{"formula": "Au2Pd7O10", "sg": "P-1", "case": "(103) surface plane", "xc": "r2SCAN meta-GGA", "specific surface energy [J m-2]": 0.96}